With EAM (force field), we obtain for D03 Cu3Al (+0.75% uniaxial deformation along [111]) a lowest zone-center optical phonon frequency (negative if imaginary) of 206.0 cm⁻¹.
Calculations on Ag2NiMnO4 (P2/m) with r2SCAN+U yield a TN of 79 K, a mean-field critical temperature of 139 K, a Curie-Weiss temperature θCW of -39 K, a width of the magnon spectrum of 46 meV and a spin-wave velocity along the fastest direction of 5.0 km s⁻¹.
With r2SCAN, we obtain for Cd3PbSe4 (Pm-3m) a mean density of states in a window of roughly ±0.2 eV centred on EF of 0.127 states/eV per atom, a polycrystalline shear modulus in the Voigt-Reuss-Hill approximation of 29.19 GPa, an isotropic Young's modulus in the Voigt–Reuss–Hill (VRH) scheme of 75.81 GPa, an elastic stiffness coefficient c11 of 113.2 GPa, an elastic stiffness coefficient c12 of 37.40 GPa and an elastic stiffness coefficient c44 of 24.49 GPa.
Calculations on Mg5Zr3 (P4/mmm) with r2SCAN yield a bulk modulus B0 of 56 GPa.
With HSE06, we obtain for ZnC2O4·2H2O (C2/c) a computed bandgap energy of 5.06 eV.
With r2SCAN+rVV10, we obtain for BaHoAgSe3 (Cmcm) a heat of formation of -1.81 eV/atom.
With r2SCAN+U, we obtain for Ba2CuZnMn2F14 (C2/c) a Cu quadrupolar coupling magnitude of 117 MHz, a highest Cu NQR frequency of 59.5 MHz, a Vzz at the Zn nucleus of -5.00 ×10²¹ V/m², a η of the EFG at Zn of 0.72, a Zn quadrupolar coupling magnitude of 14.7 MHz and a highest Zn NQR frequency of 4.08 MHz.
Calculations on a neutral vacancy on the lanthanum sublattice in La2Zn3GaGe4 (P-4m2) (calculated in a cell of 30 atoms) with r2SCAN+SOC yield a mean density of states in a window of roughly ±0.4 eV centred on EF of 0.272 states/eV per atom.
Calculations on ordered PrB2O4I0.5Cl0.5 (P-1) with r2SCAN+rVV10 yield a G of 38 GPa.
With PBEsol, we obtain for Nb4Pd (Fmmm) a lowest zone-center optical phonon frequency (negative if imaginary) of 49.88 cm⁻¹.
With r2SCAN, we obtain for the (11-20) facet of ZnPCl (P6_3/mmc) (remark: may be polar) a surface energy per unit area of 0.18 J m⁻².
Calculations on MnAu9Ni2 (P4/mmm) with PET-OMat-S (machine-learned potential) yield a cell volume per atom of 16.5 Å³/atom.
With HSE06, we obtain for CrHfAs2 (P-3m1) (-1% biaxial strain in the (0001) plane) a computed bandgap energy of 0.00 eV.
With HSE06, we obtain for substitutional P at the SiO2/Si(001) interface, Si site, rough interface model (sheet concentration of 1.69×10¹⁴ atoms/cm²) (remark: another sort of site lies lower; a nearly equal site gives another shift; an idealized interface; this method failed its lab check) a ΔE_seg (bulk Si → interface) of -0.10 eV.
When YOF (R-3m) is measured, the density is 5.23 g/cm³ (rhombohedral, powder, X-ray density, X-ray diffraction). With r2SCAN, we obtain for rhombohedral yttrium oxide fluoride a calculated density of 5.24 g/cm3 and a signed distance to the hull of all other phases (positive above) of -28 meV per atom.
With r2SCAN, we obtain for BaPdPtAl2 (P4/nmm) a Bader volume averaged over Ba sites of 24.2 Å³, a Bader volume averaged over Pd sites of 26.1 Å³, a Bader volume averaged over Pt sites of 35.8 Å³ and a Bader volume averaged over Al sites of 9.7 Å³.